Computed values

Ra2PuSnO6 (space group Fm-3m) was studied in r²SCAN+U, where its magnetic moment on the plutonium atom equals 3.55 Bohr magnetons. SnMn₂AgCl₈ (space group P2/m) was studied in r²SCAN+U, where its magnetic moment on the manganese atom equals 4.44 Bohr magnetons and its magnetic moment on the tin atom equals -0.21 Bohr magnetons.